Simulation summary

compound; symmetry; theory; colour CIELAB (L*); colour CIELAB (a*); colour CIELAB (b*); colour CIELAB (C*)
Hf₂Rh₅Ir; Pbam; r2SCAN; 77; 17; 2; 17
RhPtSb; F4̄3m; r2SCAN; 72; 7; 7; 10
AgZn₂Al₆; C2/c; r2SCAN; 95; 0.00; 0.00; 0.00
Sr5Ca2Sn3N2; Cmmm; r2SCAN; 69; -2; 0.00; 2
CaPt₂ZnGa; I4̄m2; r2SCAN; 79; 4; 3; 5
Zr₃Rh₄Zn; R3̄m; r2SCAN; 70; 3; -6; 6
WNi₃Pd₂; Cmmm; r2SCAN; 86; -1; 0.00; 1
LaPdScS₃; P2₁/m; r2SCAN; 63; -1; -3; 3